First-principles data

Crystal  Symmetry  System  Theory  Remark  Result
NiPtAl2  #119  -  DFT (PBEsol)  -  lowest optical phonon at the zone centre (negative if imaginary) 142.9 cm⁻¹
Ba4CaF10  #87  -  r2SCAN meta-GGA  -  electron Frohlich coupling 4.10; electron polaron binding 193 meV; electron polaron mass 1.4 m_e; mean longitudinal polar phonon 44 meV
SrAsF5  Pbcm  -  r2SCAN meta-GGA  -  energy above hull 28 meV/atom; cohesive energy 4.38 eV/atom; density 4.12 g/cm³
tetragonal MgF2(101) on top of orthorhombic Sr2Ge(100)  -  -  r2SCAN+rVV10 with HSE06 band edges  -  valence offset (film less substrate) -8.05 eV; conduction offset (film less substrate) 0.80 eV
Mn22RuB6 (110)  #8  -  r2SCAN meta-GGA  -  surface energy 1.85 J/m2
Nb2Co2In  P4/mbm  (101) surface, 4.2 Å film  DFT (PBEsol)  -  density of states within about 0.2 eV of the Fermi level 0.924 states/eV per atom
C8H16O4  I4  -  r2SCAN+rVV10  -  mean electron mass 2.00 m_e
Ba2GdO4  I4/mmm  -  r2SCAN meta-GGA  -  daylight through a 10 nm film 96 %; width of hyperbolic range 0.60 eV; mean interband ε2 from 800 to 2500 nm 2.8
SrBiCuSe3  #11  -  r2SCAN+rVV10  -  calculated least direct gap with spin-orbit coupling 0.38 eV
Sn4CSi3  #38  -  OFR2  -  density of states within about 0.2 eV of the Fermi level 0.098 states/eV per atom
Ga2Sn2Bi (101)  #139  7.5 Å thick layer  DFT-LDA  -  work function 4.17 eV
Na4GeSe4·14H2O  #5  -  r2SCAN+rVV10  -  elastic constant (C11) 33.9 GPa; elastic constant (C12) 16.4 GPa; elastic constant (C13) 18.0 GPa; elastic constant (C22) 37.1 GPa; elastic constant (C23) 15.7 GPa; elastic constant (C33) 34.0 GPa
ScZrIn3  #14  -  r2SCAN meta-GGA  -  mean Bader charge (Sc) 1.36 e; mean Bader charge (Zr) 0.93 e; mean Bader charge (In) -0.76 e
Mg2CdZnO4  #121  Tb replacing Cd (Tb_Cd)  r2SCAN with HSE06 band edges  further charges may be stable; 4f levels left out  transition level above valence band (+1/0) 2.92 eV; transition level below conduction band (+1/0) 0.07 eV
CsAmTe4  #125  -  r2SCAN+rVV10  -  mean Bader charge (Cs) 0.77 e; mean Bader charge (Am) 1.45 e; mean Bader charge (Te) -0.56 e
Sc8CSe3S4  #166  -  r2SCAN meta-GGA  -  unscreened plasma energy of free electrons 3.10 eV; least unscreened plasma energy over polarisations 3.01 eV; lowest plasmon 19.06 eV; plasmonic quality −ε1/ε2 at 633 nm 0.22; sunlight absorbed by an opaque piece 54 %; daylight through a 10 nm film 66 %